Simulation summary

Ba2Au4Zn3Bi (P-4m2, no. 115) by r²SCAN => Fermi-level DOS including spin-orbit effects 0.43 per eV per atom
HfNbZn (Amm2, no. 38) by r²SCAN => Fermi-level DOS including spin-orbit effects 0.86 per eV per atom, SOC-corrected cohesive energy 4.70 eV atom⁻¹
Ta3Pt4 (I4/mmm, no. 139) by r²SCAN => Fermi-level DOS including spin-orbit effects 0.46 per eV per atom, SOC-corrected cohesive energy 6.88 eV atom⁻¹
Sc3Ru2Pt (P-3m1, no. 164) by r²SCAN => Fermi-level DOS including spin-orbit effects 0.42 per eV per atom, SOC-corrected cohesive energy 5.79 eV atom⁻¹
Sc3Mg3PtAu2 (P-62m, no. 189) by r²SCAN => Fermi-level DOS including spin-orbit effects 0.78 per eV per atom
Sr2NiSb2 (C2/m) by r²SCAN+rVV10 => Fermi-level DOS including spin-orbit effects 0.49 per eV per atom
ordered Ta0.2Nb0.8 (I4/m, no. 87) by r²SCAN => Fermi-level DOS including spin-orbit effects 1.35 per eV per atom, SOC-corrected cohesive energy 6.59 eV atom⁻¹
Cs3RbTl2F9 (P-3m1, no. 164) by r²SCAN => Fermi-level DOS including spin-orbit effects 0.12 per eV per atom
YPd2Sb2 (P4/nmm, no. 129) by r²SCAN => Fermi-level DOS including spin-orbit effects 0.56 per eV per atom
EuAcCl4 (C2/c) by r²SCAN+rVV10 => Fermi-level DOS including spin-orbit effects 0.10 per eV per atom
PdGaSb (P4_2/mmc, no. 131) by r²SCAN => Fermi-level DOS including spin-orbit effects 0.37 per eV per atom
Y4SnPSe2 (P2/m, no. 10) by r²SCAN+rVV10 => Fermi-level DOS including spin-orbit effects 0.26 per eV per atom